Calculated properties

r²SCAN run on Bi2Se3 (R-3c) finished: cell volume V (hexagonal axes, 30 atoms) = 944.9 Å³
MACE-MPA-0+D3(BJ) (machine-learned potential) run on AsSe2 (C2/m, no. 12) finished: volume of the conventional unit cell (Z = 8) = 623.9 Å³
r²SCAN run on WMo2Pt (Ama2, no. 40) finished: unit cell volume = 248.6 Å³, number of atoms in the cell = 16
r²SCAN run on NaMn2CuP2 (I4mm, no. 107) finished: cell volume V (12 atoms) = 234.6 Å³
r²SCAN run on Pt10In3Sn3 (R3m) finished: cell volume (hexagonal axes) = 926.4 Å³, number of atoms in the cell = 48
r2SCAN+rVV10 run on RaCd2As2 (P-3m1) finished: unit cell volume = 141.7 Å³, number of formula units Z = 1
r²SCAN run on YZrCo (P21/m, no. 11) finished: volume of the conventional unit cell (Z = 2) = 132.9 Å³
r2SCAN+SOC run on sphalerite-type CdTe finished: unit cell volume = 282.0 Å³, number of atoms in the cell = 8
r2SCAN+D3(BJ) run on Si2STeSe2 (Cm, no. 8) finished: volume of the unit cell (12 atoms) = 354.6 Å³
PBE run on ZrN (I4/mmm) finished: volume of the conventional unit cell (4 atoms) = 48.55 Å³
BLYP run on CaZrAs2 (R-3m, no. 166) finished: volume of the conventional unit cell (hexagonal axes) = 291.6 Å³, number of atoms in the cell = 12, volume per atom = 24.30 Å³
HSE06 run on CuCdAlTe3 (Cc, no. 9) finished: unit cell volume (Z = 4) = 720.7 Å³